r2SCAN+rVV10 predicts that trigonal ordered Zr0.5Ti0.5S2 in P-3m1 has a stiffness coefficient c11 of 146 GPa, a stiffness coefficient c12 of 29.9 GPa, a stiffness coefficient c13 of 9.0 GPa, a stiffness coefficient c33 of 39.7 GPa, a stiffness coefficient c44 of 11.7 GPa and a stiffness coefficient c14 of -3.0 GPa.
r2SCAN+U predicts that triclinic FeSn2V3P6O24 in P1 has a stiffness coefficient c24 of 1.9 GPa, a stiffness coefficient c25 of -0.2 GPa, a stiffness coefficient c26 of -0.5 GPa, a stiffness coefficient c34 of 4.1 GPa, a stiffness coefficient c35 of -0.5 GPa and a stiffness coefficient c36 of 0.5 GPa.
r2SCAN+U gives rhombohedral Ba7FeB6O18 in R-3 a stiffness coefficient c15 of 2.0 GPa.
r²SCAN gives Ti2Mn2RhIrSi2 in P-4m2 a stiffness coefficient c11 of 426 GPa, a stiffness coefficient c12 of 169 GPa, a stiffness coefficient c13 of 151 GPa, a stiffness coefficient c33 of 445 GPa, a stiffness coefficient c44 of 128 GPa and a stiffness coefficient c66 of 147 GPa.
r²SCAN gives orthorhombic V2TaSi6 in C222 a stiffness coefficient c44 of 145 GPa, a stiffness coefficient c55 of 145 GPa and a stiffness coefficient c66 of 157 GPa.
r2SCAN+U predicts that monoclinic CoSeO4·H2O in C2/c has a stiffness coefficient c44 of 22.9 GPa, a stiffness coefficient c55 of 36.2 GPa, a stiffness coefficient c66 of 18.8 GPa, a stiffness coefficient c15 of -23.7 GPa, a stiffness coefficient c25 of -7.2 GPa and a stiffness coefficient c35 of -9.6 GPa.
r²SCAN predicts that Mn2RhPd in Cmmm has a stiffness coefficient c11 of 243 GPa, a stiffness coefficient c12 of 145 GPa, a stiffness coefficient c13 of 62.7 GPa, a stiffness coefficient c22 of 216 GPa, a stiffness coefficient c23 of 144 GPa and a stiffness coefficient c33 of 247 GPa.
r²SCAN gives monoclinic AcLaK2O4 in P2/m a stiffness coefficient c46 of -2.1 GPa.
r2SCAN+rVV10 gives CaC2O4·3H2O in P-1 a stiffness coefficient c44 of 21.4 GPa, a stiffness coefficient c55 of 14.9 GPa, a stiffness coefficient c66 of 9.8 GPa, a stiffness coefficient c14 of -5.0 GPa, a stiffness coefficient c15 of 7.4 GPa and a stiffness coefficient c16 of 0.4 GPa.
r²SCAN predicts that rhombohedral IrAlF6 in R-3 has a stiffness coefficient c11 of 102 GPa, a stiffness coefficient c12 of -1.2 GPa, a stiffness coefficient c13 of 46.9 GPa, a stiffness coefficient c33 of 118 GPa, a stiffness coefficient c44 of 79.0 GPa and a stiffness coefficient c14 of -38.8 GPa.
r²SCAN gives orthorhombic Al3La2Ge in Pmm2 a stiffness coefficient c44 of 58.4 GPa, a stiffness coefficient c55 of 60.9 GPa and a stiffness coefficient c66 of 58.6 GPa.
r2SCAN+rVV10 gives triclinic C11H9N5S in P-1 a stiffness coefficient c11 of 18.2 GPa, a stiffness coefficient c12 of 4.4 GPa, a stiffness coefficient c13 of 3.7 GPa, a stiffness coefficient c22 of 26.5 GPa, a stiffness coefficient c23 of 25.7 GPa and a stiffness coefficient c33 of 59.5 GPa.